Simulation summary

With DFT-r2SCAN, we obtain for ThAl (space group Cmcm) a Th 6d PDOS at E<sub>F</sub> (states/eV/Th atom) of 0.79, a Th 5f PDOS at E<sub>F</sub> (states/eV/Th atom) of 0.15 and an Al 3p PDOS at E<sub>F</sub> (states/eV/Al atom) of 0.20.
With DFT-r2SCAN, we obtain for Zr<sub>3</sub>Ir<sub>2</sub>PdZn<sub>3</sub> (space group P-62m) an elastic constant C<sub>11</sub> of 220 GPa, an elastic constant C<sub>12</sub> of 130 GPa, an elastic constant C<sub>13</sub> of 139 GPa, an elastic constant C<sub>33</sub> of 169 GPa and an elastic constant C<sub>44</sub> of 71.5 GPa.
Calculations on Cs<sub>2</sub>TlVOF<sub>5</sub> (space group I4mm) with r²SCAN+U yield an EFG tensor eigenvalue V<sub>zz</sub> for Cs of -1.04 ×10²¹ V/m², a quadrupole asymmetry parameter for cesium of 0.49, an absolute value of the nuclear quadrupole coupling constant of cesium of 0.086 MHz, a max. NQR freq. (Cs) of 0.018 MHz, an EFG tensor eigenvalue V<sub>zz</sub> for Tl of -4.06 ×10²¹ V/m² and a quadrupole asymmetry parameter for thallium of 0.00.
Calculations on a missing Rb atom in RbOH·H<sub>2</sub>O (space group Cmc2<sub>1</sub>) with r²SCAN with HSE06 band edges (remark: further charges may be stable) yield a no-phonon line energy for electron trapping by the defect in charge state 0 of 3.81 eV, an E<sub>rel</sub> (e⁻ capture at q = 0) of 2.37 eV, a mean phonon energy ħω for electron capture at q = 0 of 126 meV, a classical energy barrier to non-radiative electron capture by the defect in charge state 0 of 0.22 eV, a PL band maximum ħω_max for radiative capture of a CBM electron in charge state 0 of 1.45 eV and a luminescence band width at 300 K for capture of an electron by the defect with charge 0 of 1.29 eV.
With DFT-r2SCAN, we obtain for SrRu<sub>2</sub>GeP (space group I4mm) an EFG tensor eigenvalue V<sub>zz</sub> for Sr of -6.46 ×10²¹ V/m², a quadrupole asymmetry parameter for strontium of 0.00, an absolute value of the nuclear quadrupole coupling constant of strontium of 47.7 MHz, a max. NQR freq. (Sr) of 7.95 MHz, an EFG tensor eigenvalue V<sub>zz</sub> for Ru of 5.13 ×10²¹ V/m² and a quadrupole asymmetry parameter for ruthenium of 0.21.
Calculations on rhombohedral Ag6 Cl12 Ir1 (space group R-3) with r²SCAN+rVV10 yield a number of electrons in occupied 4d states per Ag atom of 9.7, an Ag 4d-band center vs. E<sub>F</sub> (occupied states) of -2.72 eV, a number of electrons in occupied 5d states per Ir atom of 7.2, an Ir 5d-band center vs. E<sub>F</sub> (occupied states) of -3.00 eV, a number of electrons in occupied 3p states per Cl atom of 5.4 and a Cl 3p-band center vs. E<sub>F</sub> (occupied states) of -3.16 eV.
With r²SCAN+rVV10, we obtain for triclinic Au1 S1 Te2 (space group P-1) a maximum phonon wavenumber of 258 cm⁻¹.
Calculations on Li5NpS6 (space group C2/m) with DFT-r2SCAN yield an E_above_hull of 126 meV atom⁻¹, a cohesion energy of 3.80 eV/atom and a volumetric mass density of 3.61 g cm⁻³.
Calculations on chromium monouranate (space group Pbcn) with r²SCAN+U yield an E<sub>form</sub> of -3.05 eV/atom.
With optB88-vdW, we obtain for AuSn<sub>2</sub> (space group R-3m) a density of states within about 0.2 eV of the Fermi energy of 0.537 states/eV per atom and a ⟨v<sub>F</sub>⟩ of 9.038 10⁵ m/s.
Calculations on lithium orthoantimonate (space group I4/mmm) with TASK yield a m<sub>e</sub>* of 0.71 mₑ.
With DFT-r2SCAN, we obtain for Y<sub>2</sub>Cu(SO<sub>4</sub>)<sub>2</sub>(TeO<sub>3</sub>)<sub>2</sub> (space group P-1) an rms displacement of O along the a axis at 298 K of 0.105 Å, a u<sub>rms</sub>(O) along b at 298 K of 0.105 Å and a r.m.s. amplitude of thermal vibration of O along the c-axis at T = 298 K of 0.105 Å.
With DFT-r2SCAN, we obtain for Hf<sub>5</sub>CuSn<sub>3</sub> (space group P6<sub>3</sub>/mcm) an absorption cross section per particle volume (C<sub>abs</sub>/V) for a small sphere immersed in water, 400 to 700 nm of 14 μm²/μm³ and an absorption cross section per particle volume (C<sub>abs</sub>/V) for a small sphere immersed in water, 700 to 1350 nm of 6.2 μm²/μm³.
Calculations on Li2CaAg2P2 (space group R-3m) with PET-OMAD-S (machine-learned potential) yield an average volume per atom of 16.8 Å³ per atom.
Calculations on MgHf<sub>2</sub>Zn<sub>2</sub> (space group P4/mbm) with DFT-r2SCAN yield a number of electrons in occupied 5d states per Hf atom of 3.6, a Hf 5d-band center vs. E<sub>F</sub> (occupied states) of -1.65 eV, a number of electrons in occupied 3d states per Zn atom of 9.9 and a Zn 3d-band center vs. E<sub>F</sub> (occupied states) of -7.38 eV.
With r²SCAN+U, we obtain for Li<sub>5</sub>Co<sub>3</sub>O<sub>8</sub> (space group P1) an effective mass m<sub>n</sub>* for electrons 5° away from the a axis of 39 mₑ.
With DFT-r2SCAN, we obtain for Ti<sub>4</sub>NbN<sub>5</sub> (space group C2/m) an absorption cross section per particle volume (C<sub>abs</sub>/V) for a small sphere immersed in water, 400 to 700 nm of 47 μm²/μm³ and an absorption cross section per particle volume (C<sub>abs</sub>/V) for a small sphere immersed in water, 700 to 1350 nm of 1.4 μm²/μm³.
With DFT-r2SCAN, we obtain for Pd<sub>6</sub>Zn<sub>3</sub>In (space group P2<sub>1</sub>/m) a ρ × λ (worst axis) of 17.4 ×10⁻¹⁶ Ω m².
With DFT-r2SCAN, we obtain for Dy<sub>2</sub>Ir<sub>2</sub>Sn (space group P4/mbm) an incompressibility of 118 GPa.
Calculations on Ba3Sr2In3 (space group Immm) with DFT-r2SCAN (remark: metallic, and in good metals electrons carry most of the heat) yield a ratio of bulk modulus to shear modulus of 1.49, a longitudinal sound velocity v<sub>L</sub> of 2.82 km/s, a transverse speed of sound of 1.68 km/s, a mean sound speed of 1.86 km/s, a Debye temperature θ<sub>D</sub> of 158 K and an amorphous limit of the lattice thermal conductivity of 0.28 W m-1 K-1.
With r²SCAN+rVV10, we obtain for Ga<sub>2</sub>AlN<sub>2</sub>P (space group P6<sub>3</sub>mc) a lattice parameter along the a axis of 3.382 Å, a cell length c of 16.82 Å, a volumetric mass density of 4.493 g cm⁻³, a nearest-neighbor distance averaged over all atoms of 1.987 Å, a shortest bond length from Ga to its first coordination sphere of 1.944 Å and a longest Ga bond length in the first coordination shell of 2.040 Å.
With DFT-r2SCAN, we obtain for Nb<sub>5</sub>W (space group C2/m) a density of states within about 0.4 eV of the Fermi energy of 1.142 states/eV per atom.
With DFT-r2SCAN, we obtain for MgCdO<sub>2</sub> (space group R3m) (remark: signs depend on the cell's orientation) a r<sub>22</sub> of 3.74 pm/V, a r<sub>51</sub> of 3.53 pm/V, a r<sub>13</sub> of 2.83 pm/V and a r<sub>33</sub> of 0.71 pm/V.
Calculations on Cu<sub>2</sub>Ge (space group P-62m) with DFT-r2SCAN yield a ρ × λ (worst axis) of 13.3 ×10⁻¹⁶ Ω m².